Calculated properties

hexagonal Zr2Be2I in P-6m2, #187 by r²SCAN -> conventional cell volume (Z = 1) 90.55 Å³
cubic Sr2MoReO6 in Fm-3m, #225 by MACE-MPA-0 (machine-learned potential) -> conventional cell volume 534.5 Å³, number of atoms in the cell 40
rhombohedral ordered Ga0.5Al0.5N in R-3m, #166 by GGA-PBEsol -> conventional cell volume (hexagonal axes, 12 atoms) 106.4 Å³
orthorhombic Tl2MnNiF7 in Imma, #74 by PBE+U -> conventional cell volume (44 atoms) 701.8 Å³
hexagonal Mg4Ni9Ge6 in P6/mmm, #191 by r²SCAN -> conventional cell volume (Z = 1) 257.3 Å³
trigonal Hf3VAl2C2 in P3m1, #156 by MACE-MPA-0 (machine-learned potential) -> conventional cell volume 123.9 Å³, number of formula units Z 1
orthorhombic Sc2FeCo3P2 in Amm2, #38 by GGA-PBE -> conventional cell volume 216.3 Å³, number of atoms in the cell 16
double perovskite Ba2MgWO6 in Fm-3m, #225 by r2SCAN+D4 -> conventional cell volume (Z = 4) 530.0 Å³, volume per atom 13.25 Å³
hexagonal Ta5Si3O in P63/mcm, #193 by r²SCAN -> conventional cell volume 257.6 Å³, number of atoms in the cell 18, volume per atom 14.31 Å³
PdAuSn2 in P-3m1 by GGA-PBE -> conventional cell volume 88.38 Å³, number of atoms in the cell 4
monoclinic La3Au2Ge4 in C2/m, #12 by r²SCAN -> conventional cell volume (Z = 2) 431.1 Å³, volume per atom 23.95 Å³
triclinic NaC3H10P2O7N·H2O in P-1, #2 by r2SCAN+rVV10 -> conventional cell volume 473.6 Å³, number of atoms in the cell 54
hexagonal CoWN2 in P63/mmc, #194 by r²SCAN -> conventional cell volume 77.36 Å³, number of formula units Z 2
trigonal TaNb2N3 in P-3m1, #164 by r²SCAN -> conventional cell volume (6 atoms) 64.37 Å³
rhombohedral MgGa4As4Se in R3m, #160 by PBEsol+D3(BJ) -> conventional cell volume (hexagonal axes) 693.0 Å³, number of formula units Z 3
cubic Ba4O3 in P-43m, #215 by r²SCAN -> conventional cell volume 222.4 Å³, number of formula units Z 1